Compound, Symmetry, Case, Method, V_avg for Li intercalation [V], Li insertion capacity [mAh/g]
Cu2MgO4, C2/c, element: Li, r2SCAN, 3.47, 121